Sc6Pt2C in No. 14
functional: r2SCAN meta-GGA
N(E_F): 0.88 per eV per atom

InGeTe3 in No. 11
functional: r2SCAN+rVV10
N(E_F): 0.30 per eV per atom

Fe3Pt5 in Cmmm
functional: r2SCAN meta-GGA
N(E_F): 0.42 per eV per atom

BaPt3Ag2 in No. 191
functional: r2SCAN meta-GGA
N(E_F): 0.30 per eV per atom

Nb3B2As in No. 194
functional: r2SCAN meta-GGA
N(E_F): 0.22 per eV per atom

Ca5Mg in No. 65
functional: r2SCAN meta-GGA
N(E_F): 1.07 per eV per atom

Ba2LaIn2Sb4 in C2/m
functional: r2SCAN+rVV10
N(E_F): 0.38 per eV per atom

Mg3ZrAg2 in No. 123
functional: r2SCAN meta-GGA
N(E_F): 0.43 per eV per atom

Ba4CaCu3O9 in Pm-3n
functional: r2SCAN meta-GGA
N(E_F): 0.25 per eV per atom

antiperovskite Ba3SnO
functional: r2SCAN+rVV10
N(E_F): 0.023 per eV per atom

Mg3MnTa2N6 in No. 12
functional: r2SCAN meta-GGA
N(E_F): 0.098 per eV per atom

Y2Rh3Ir2B4 in No. 69
functional: r2SCAN meta-GGA
N(E_F): 0.29 per eV per atom

Y5PdIn2 in No. 55
functional: r2SCAN meta-GGA
N(E_F): 0.72 per eV per atom

Ca2AgAu3 in No. 8
functional: r2SCAN meta-GGA
N(E_F): 0.30 per eV per atom

ZrRhGe in Pnma
functional: r2SCAN meta-GGA
N(E_F): 0.62 per eV per atom

La2ScAu3Ga4 in No. 115
functional: r2SCAN meta-GGA
N(E_F): 0.53 per eV per atom